Computed values

With r2SCAN meta-GGA, we obtain for Ca6AuZn5 (Cmmm) a volume per atom of 24 A^3/atom.
With SOGGA, we obtain for V$_{2}$MgS$_{4}$ (Pnnm) (remark: doubtful) an electron effective mass of 0.82 m_e.